With PBEsol+DMFT, we obtain for orthorhombic LaPd2Pt2Ag in No. 44 a Sommerfeld parameter γ of 13.596 mJ/(mol K²).
Calculations on orthorhombic La2Co3AgSi4 in No. 21 with PBEsol+DMFT yield a Sommerfeld parameter γ of 54.44 mJ/(mol K²).
With PBEsol+DMFT, we obtain for a (100)-oriented slab of Rh4Ni5 (about 8 Å thick ({110} on the underlying cubic axes), with Pt for the outermost Ni) a Sommerfeld parameter γ of 86.895 mJ/(mol K²).
With PBEsol+DMFT, we obtain for orthorhombic HfTiCo2B6 in No. 38 (1 + 1 superlattice) a Sommerfeld parameter γ of 4.33 mJ/(mol K²).